{"formula": "MgNiCr4O8", "sg": "No. 216", "xc": "DFT-PBEsol", "remark": "doubtful", "cell volume (Z = 4) [Å³]": 566.4}
{"formula": "mitrofanovite Pt3Te4", "sg": "No. 166", "xc": "rev-vdW-DF2", "cell volume (hexagonal axes, 21 atoms) [Å³]": 501.7}
{"formula": "Er3PbB", "sg": "No. 221", "xc": "PET-OMat-S (machine-learned potential)", "cell volume [Å³]": 123.7, "number of formula units Z": 1}
{"formula": "SnGe3", "sg": "No. 156", "xc": "DFT-PBEsol", "cell volume [Å³]": 102.5, "number of formula units Z": 1}